At the PBEsol+DMFT level, Zr3NbSi4 (Pm, #6) shows a Sommerfeld parameter γ of 9.096 mJ/(mol K²).
At the PBEsol+DMFT level, AgNi3Sn3 (Cm, #8) shows a Sommerfeld parameter γ of 8.386 mJ/(mol K²).
According to PBEsol+DMFT, a 2D slab of cobalt monoselenide (CoSe) (R-3m, #166) (thickness of 2 layers) has a Sommerfeld parameter γ of 6.154 mJ/(mol K²).
According to PBEsol+DMFT, Sc2CoIn8 (P4/mmm, #123) has a Sommerfeld parameter γ of 14.05 mJ/(mol K²).
According to PBEsol+DMFT, MoFe2ScN (P4/mmm) has a Sommerfeld parameter γ of 52.40 mJ/(mol K²).
At the PBEsol+DMFT level, Hf4Ta2Nb2Si3Ge (C2, #5) shows a Sommerfeld parameter γ of 12.90 mJ/(mol K²).
At the PBEsol+DMFT level, Pd3AuSb8 (R-3, #148) shows a Sommerfeld parameter γ of 11.60 mJ/(mol K²).
According to PBEsol+DMFT, Ti6HfNb2In3 (Cmmm, #65) has a Sommerfeld parameter γ of 40.15 mJ/(mol K²).
At the PBEsol+DMFT level, the (100) surface of WMo3C4 (Pmn21) (4.3 Å film) shows a Sommerfeld parameter γ of 11.968 mJ/(mol K²).
At the PBEsol+DMFT level, VWCN (Pm) (on the lattice of TaWCN) shows a Sommerfeld parameter γ of 1.208 mJ/(mol K²).
According to PBEsol+DMFT, FeCoSi (Pnma, #62) (+1.2% (010) biaxial strain) has a Sommerfeld parameter γ of 20.604 mJ/(mol K²).
At the PBEsol+DMFT level, VRh (P4/mmm, #123) (at 12 gigapascals) shows a Sommerfeld parameter γ of 6.732 mJ/(mol K²).
According to PBEsol+DMFT, Fe2NiAlC (P4/mmm) has a Sommerfeld parameter γ of 31.265 mJ/(mol K²).
According to PBEsol+DMFT, ScRhPtZn (F-43m, #216) has a Sommerfeld parameter γ of 4.996 mJ/(mol K²).
At the PBEsol+DMFT level, CrMoIr8 (P4/m, #83) shows a Sommerfeld parameter γ of 32.97 mJ/(mol K²).
According to PBEsol+DMFT, the VIr2(001) surface (I41/amd, #141) (11.5 Å thin film) has a Sommerfeld parameter γ of 11.667 mJ/(mol K²).
According to PBEsol+DMFT, Ca2NiO3F (P4/nmm, #129) has a Sommerfeld parameter γ of 51.212 mJ/(mol K²).
At the PBEsol+DMFT level, Sc2Ru3Sn (Cmmm, #65) shows a Sommerfeld parameter γ of 10.062 mJ/(mol K²).
At the PBEsol+DMFT level, the B19 TiAu martensite(100) surface (13.8 Å thin film) shows a Sommerfeld parameter γ of 14.024 mJ/(mol K²).
At the PBEsol+DMFT level, SrMoNO2 (P4/mmm, #123) shows a Sommerfeld parameter γ of 3.515 mJ/(mol K²).
According to PBEsol+DMFT, A15 Mo3Ge (Pm-3n, #223) has a Sommerfeld parameter γ of 5.400 mJ/(mol K²).
At the PBEsol+DMFT level, the SrNi2Si2N(100) surface (I4/mmm, #139) (5.7 Å thin film) shows a Sommerfeld parameter γ of 6.342 mJ/(mol K²).
According to PBEsol+DMFT, CoFeAl4 (P4/mmm, #123) has a Sommerfeld parameter γ of 10.194 mJ/(mol K²).
At the PBEsol+DMFT level, Z-phase NbCrN (ε_[001] = +2%, uniaxial) shows a Sommerfeld parameter γ of 2.832 mJ/(mol K²).
At the PBEsol+DMFT level, VCr4Al (P4/mmm, #123) shows a Sommerfeld parameter γ of 24.090 mJ/(mol K²).
According to PBEsol+DMFT, BaNiPF (P4/nmm, #129) has a Sommerfeld parameter γ of 3.496 mJ/(mol K²).
At the PBEsol+DMFT level, a (110)-oriented film of TiNbO4 (t_film ≈ 7 Å, surface ∥ parent {100}_tet) shows a Sommerfeld parameter γ of 3.240 mJ/(mol K²).
According to PBEsol+DMFT, BeCo2Si (P4/mmm) has a Sommerfeld parameter γ of 5.452 mJ/(mol K²).
At the PBEsol+DMFT level, KRuO3 (Pm-3m, #221) shows a Sommerfeld parameter γ of 14.040 mJ/(mol K²).
According to PBEsol+DMFT, the Co8Si(110) surface (I4/mmm, #139) (10.4 Å thin film) has a Sommerfeld parameter γ of 222.12 mJ/(mol K²).
According to PBEsol+DMFT, the (010) surface of CrIr5 (Cmmm) (17.0 Å film) has a Sommerfeld parameter γ of 21.870 mJ/(mol K²).
At the PBEsol+DMFT level, Mg2TiPb (P4/mmm) shows a Sommerfeld parameter γ of 11.336 mJ/(mol K²).